Simulation summary

AlAu12In3 (P4/mmm, No. 123) by r²SCAN => bare conduction-electron plasma energy E_p 7.69 eV, lowest principal unscreened plasma frequency 7.51 eV, negative of the ratio of the real to the imaginary part of the permittivity at 633 nm 1.2, solar absorptance α_s (opaque) 23 %, visible transmittance T_vis at a film thickness of 10 nm 34 %, hyperbolic spectral bandwidth Δ(ħω) 0.00 eV
As2CaPd (Cmcm, No. 63) by r²SCAN => bare conduction-electron plasma energy E_p 2.81 eV, lowest principal unscreened plasma frequency 2.55 eV, energy of the lowest-lying plasmon 16.78 eV, solar absorptance α_s (opaque) 57 %, visible transmittance T_vis at a film thickness of 10 nm 30 %, hyperbolic spectral bandwidth Δ(ħω) 0.00 eV
As2K2NaSn (Ibam, No. 72) by r2SCAN+rVV10 => bare conduction-electron plasma energy E_p 2.12 eV, lowest principal unscreened plasma frequency 0.88 eV, energy of the lowest-lying plasmon 0.87 eV, interband absorption onset energy 0.98 eV, energy width of the transparent range above the plasmon 0.11 eV, solar absorptance α_s (opaque) 68 %
WCrRh6 (P4/mmm) by r²SCAN => bare conduction-electron plasma energy E_p 5.69 eV, lowest principal unscreened plasma frequency 5.57 eV, energy of the lowest-lying plasmon 9.59 eV, negative of the ratio of the real to the imaginary part of the permittivity at 633 nm 0.09, solar absorptance α_s (opaque) 30 %, visible transmittance T_vis at a film thickness of 10 nm 9 %
Mg2TiZn3 (P4/mmm) by r²SCAN => bare conduction-electron plasma energy E_p 4.50 eV, lowest principal unscreened plasma frequency 3.57 eV, energy of the lowest-lying plasmon 13.76 eV, negative of the ratio of the real to the imaginary part of the permittivity at 633 nm 0.19, solar absorptance α_s (opaque) 35 %, visible transmittance T_vis at a film thickness of 10 nm 19 %
CsH2Te (Cmcm, No. 63) by r2SCAN+rVV10 => bare conduction-electron plasma energy E_p 2.76 eV, lowest principal unscreened plasma frequency 0.03 eV, energy of the lowest-lying plasmon 1.72 eV, interband absorption onset energy 2.21 eV, energy width of the transparent range above the plasmon 0.50 eV, solar absorptance α_s (opaque) 73 %
Au4GaMg2Y (R-3m, No. 166) by r²SCAN => bare conduction-electron plasma energy E_p 5.51 eV, energy of the lowest-lying plasmon 11.78 eV, negative of the ratio of the real to the imaginary part of the permittivity at 633 nm 0.49, solar absorptance α_s (opaque) 29 %, visible transmittance T_vis at a film thickness of 10 nm 20 %, hyperbolic spectral bandwidth Δ(ħω) 0.00 eV
AlBaPt2Sc (I-4m2, No. 119) by r²SCAN => bare conduction-electron plasma energy E_p 3.77 eV, lowest principal unscreened plasma frequency 3.34 eV, energy of the lowest-lying plasmon 12.12 eV, negative of the ratio of the real to the imaginary part of the permittivity at 633 nm 0.18, solar absorptance α_s (opaque) 46 %, visible transmittance T_vis at a film thickness of 10 nm 38 %